Calculated properties

PBE+U gives BaScV2O6 (P-1) (remark: another spin order may be lower) a magnetic moment per formula unit of 3.0 μB.
r2SCANh predicts that Bi7As9O24 (P1) has a magnetic moment per formula unit of 0.00 μB.
r²SCAN predicts that TcMnB2 (I41md) has a magnetic moment per formula unit of 0.00 μB.
LAK gives HfVO4 (P-4m2) (remark: another spin order may be lower) a magnetic moment per formula unit of 1.00 μB.
r2SCAN+rVV10 predicts that K2Ba3Hf2O5ClF5 (P4mm) has a magnetic moment per formula unit of 0.00 μB.
r²SCAN gives Mn4Al5Si3 (P4mm) a magnetic moment per formula unit of 0.00 μB.
r2SCAN+rVV10 gives Cu5AgP2 (P4/mmm) a magnetic moment per formula unit of 0.00 μB.
r2SCAN+rVV10 predicts that K2LiUTe4 (P2/m) has a magnetic moment per formula unit of 0.00 μB.
r²SCAN predicts that Fe7RhN (P4/mmm) has a magnetic moment per formula unit of 21.19 μB.
r2SCAN+rVV10 gives Ca3SbBO3 (P6_3/mmc) a magnetic moment per formula unit of 0.00 μB.
r2SCAN+rVV10 gives Sc2Si2N4Se (P-3) a magnetic moment per formula unit of 0.00 μB.
GGA-PBE gives Pt4CuAl3 (Cmmm) a magnetic moment per formula unit of 0.00 μB.
r2SCAN+rVV10 gives Pd2Te3 (R-3m) a magnetic moment per formula unit of 0.00 μB.
r²SCAN gives Sr4AgO6 (P-1) a magnetic moment per formula unit of 0.00 μB.
optB88-vdW gives Fe6CN2 (P-31m) (remark: another spin order may be lower) a magnetic moment per formula unit of 8.5 μB.
PBEsol+SOC gives ZrMn2As2 (I4/mmm) (remark: another spin order may be lower) a magnetic moment per formula unit of 5.01 μB.